DFT results

[r²SCAN] Zn8Ga (I4/mmm): nearest neighbours (Zn–Zn) = 2.71 Å, nearest neighbours (Zn–Ga) = 2.77 Å
[r²SCAN] Nb3CuAl3Si2 (P-62m): nearest neighbours (Cu–Al) = 2.43 Å, nearest neighbours (Al–Si) = 2.51 Å, nearest neighbours (Nb–Si) = 2.67 Å
[r2SCAN+U] MoLi2OF5 (Cm): nearest neighbours (Mo–O) = 1.69 Å, nearest neighbours (Li–F) = 1.94 Å, nearest neighbours (Mo–F) = 1.97 Å
[r²SCAN] Ga2PtMgCa (Imm2): nearest neighbours (Pt–Ga) = 2.46 Å, nearest neighbours (Mg–Pt) = 2.60 Å, nearest neighbours (Ca–Ga) = 3.21 Å
[r²SCAN] InCu (P6/mmm): nearest neighbours (Cu–Cu) = 2.66 Å, nearest neighbours (Cu–In) = 2.66 Å
[r2SCAN+rVV10] BiCaTlCl6 (P-31c): nearest neighbours (Bi–Cl) = 2.72 Å, nearest neighbours (Ca–Cl) = 2.73 Å, nearest neighbours (Tl–Cl) = 3.16 Å
[r²SCAN] CuFe2Zr3 (P4/mmm): nearest neighbours (Zr–Fe) = 2.74 Å, nearest neighbours (Zr–Cu) = 2.84 Å
[r²SCAN] AlZn2Au6 (C2/m): nearest neighbours (Au–Zn) = 2.64 Å, nearest neighbours (Au–Al) = 2.65 Å
[r2SCAN+rVV10] PuThTe6 (Amm2): nearest neighbours (Te–Te) = 3.13 Å, nearest neighbours (Th–Te) = 3.25 Å, nearest neighbours (Pu–Te) = 3.27 Å
[r²SCAN] Ru3Zr3SiP2 (P-62m): nearest neighbours (Ru–P) = 2.49 Å, nearest neighbours (Ru–Si) = 2.49 Å, nearest neighbours (Zr–P) = 2.72 Å
[r²SCAN] Rh9Ru2Mn (P-1): nearest neighbours (Ru–Rh) = 2.63 Å, nearest neighbours (Mn–Rh) = 2.66 Å
[r2SCAN+rVV10] BiSnY4Se2 (P2/m): nearest neighbours (Y–Se) = 2.95 Å, nearest neighbours (Y–Sn) = 3.01 Å, nearest neighbours (Y–Bi) = 3.06 Å
[r2SCAN+rVV10] Zn2HgRb2Br6 (P-1): nearest neighbours (Zn–Br) = 2.35 Å, nearest neighbours (Rb–Br) = 3.45 Å, nearest neighbours (Hg–Br) = 3.64 Å
[r²SCAN] Co6FeGe3 (P2_1/m): nearest neighbours (Co–Ge) = 2.39 Å, nearest neighbours (Co–Co) = 2.45 Å, nearest neighbours (Fe–Co) = 2.45 Å
[r2SCAN+U+rVV10] Cr2GaRb3Cl9 (P-3m1): nearest neighbours (Cr–Cl) = 2.45 Å, nearest neighbours (Ga–Cl) = 2.56 Å, nearest neighbours (Rb–Cl) = 3.52 Å
[r²SCAN] LaNiCuAl2 (P4/nmm): nearest neighbours (Ni–Al) = 2.43 Å, nearest neighbours (Cu–Al) = 2.49 Å, nearest neighbours (La–Al) = 3.26 Å